DFT results

Formula & Space group & Functional & Result \\
\hline
Sc1 Si2 & Cmcm & rev-vdW-DF2 & cell volume V 201.9 Å³; number of atoms in the cell 12; volume per atom 16.82 Å³ \\
cubic PbTiO3 & - & optB88-vdW & cell volume (5 atoms) 63.07 Å³ \\
Zr3ScCd4 & I4mm & MACE-MPA-0 (machine-learned potential) & unit cell volume (Z = 2) 356.8 Å³; volume per atom 22.30 Å³ \\
A-type Y2O3 & P-3m1 & MACE-MPA-0 (machine-learned potential) & conventional cell volume 69.32 Å³; number of formula units Z 1 \\
CrCo2 & I4/mmm & PET-OMat-S (machine-learned potential) & cell volume 64.34 Å³; number of formula units Z 2 \\
Ag2 F9 K3 Pb1 & P-3m1 & DFT-r2SCAN & unit cell volume 268.5 Å³; number of atoms in the cell 15; volume per atom 17.90 Å³ \\
Sc5 Se6 & C2/m & DFT-r2SCAN & volume of the unit cell 481.1 Å³; number of atoms in the cell 22; volume per atom 21.87 Å³ \\
Ge1 O1 Sc1 & P4/nmm & DFT-r2SCAN & unit-cell volume 93.77 Å³; number of formula units Z 2 \\
Si1 Sn1 Ti2 & Pmn21 & PET-MAD-S 1.6 (machine-learned potential) & volume of the conventional unit cell 141.4 Å³; number of formula units Z 2; volume per atom 17.68 Å³ \\
K1 O2 Sc1 & R3m & DFT-r2SCAN & volume of the unit cell (hexagonal axes) 165.7 Å³; number of formula units Z 3 \\
La2NiO4 & Cmce & r²SCAN+U & cell volume V 382.2 Å³; number of atoms in the cell 28 \\
H1 Nd1 O1 & Pnma & DFT-r2SCAN & cell volume 147.4 Å³; number of formula units Z 4 \\
As1 Ge1 Mg1 Sb1 & C2 & DFT-r2SCAN & unit-cell volume 445.7 Å³; number of atoms in the cell 16 \\
As4 Mg1 Sn2 Zn1 & Ama2 & DFT-PBEsol & unit cell volume 842.9 Å³; number of atoms in the cell 32 \\
N2 Ta1 W1 & P3m1 & DFT (LDA) & unit-cell volume 48.36 Å³; number of atoms in the cell 4 \\
P1 S1 U1 & I4/mmm & r²SCAN+rVV10 & conventional cell volume 236.0 Å³; number of atoms in the cell 12; volume per atom 19.67 Å³ \\
Ge1 Sn2 Te3 & P-3m1 & DFT-PBE & cell volume V (6 atoms) 184.2 Å³ \\
Ta3Mo5 & Pmmm & MS2 & cell volume V (Z = 1) 129.8 Å³ \\
C3 Hf4 Sn1 & P63/mmc & r²SCAN+rVV10 & volume of the conventional unit cell 236.6 Å³; number of formula units Z 2 \\
Cu1 Hg2 In1 Se4 & I-42m & DFT-HSE06 & volume of the conventional unit cell (Z = 2) 432.8 Å³; volume per atom 27.05 Å³ \\
As3 Ga1 In3 Sb1 & Pm & DFT-PBEsol & unit cell volume 226.6 Å³; number of formula units Z 1 \\
C12H8AgN5Se3 & C2 & r²SCAN+D3(BJ) & cell volume V (Z = 2) 743.7 Å³ \\
C1 Nb2 Zn1 & P63/mmc & DFT-PBEsol & cell volume V 113.9 Å³; number of atoms in the cell 8 \\
LaNiPtSn2 & P4/nmm & DFT-r2SCAN & volume of the conventional unit cell (Z = 2) 213.4 Å³ \\